DFT results

Formula; Space group; experimental value; Functional; Remark; E_f [eV per atom]
orthorhombic Bi2NiO8U; Cmmm, No. 65; -; r²SCAN+U; -; -1.77
tetragonal SeTl; -; formation enthalpy -14.65 kcal/mol, or -0.3176 eV/atom (298 K); PBEsol; -; -0.24
monoclinic Ca4IrPtRh2Si4; Pm, No. 6; -; TPSS; doubtful: it includes the strain energy of another functional's geometry; -0.81
rhombohedral I6KLi2Y; R3, No. 146; -; r²SCAN+rVV10; -; -1.50
hexagonal Ga4ScZr; P6/mmm, No. 191; -; RPA@r²SCAN; -; -0.53
tetragonal Bi2CdF4O2; I4mm, No. 107; -; r²SCAN+rVV10; -; -2.11
tetragonal Bi2RhZr4; I4/mcm, No. 140; -; r2SCAN; -; -0.56
TiCrCo10; P1; -; r2SCAN; doubtful: it includes the strain energy of another functional's geometry; 0.11